formula, symmetry, theory, remark, result
Zr4AlSiC2, P-6m2, r2SCAN, -, ΔHf -0.83 eV/atom
glassy Zr0.9Al0.1O1.3N0.43, -, r²SCAN+rVV10, a learned potential made the glass; this method failed its lab check; its conductivities tend to be low, κ at 300 K in the Allen-Feldman model 1.03 W/m·K; thermal diffusivity (300 K) 0.419 mm²/s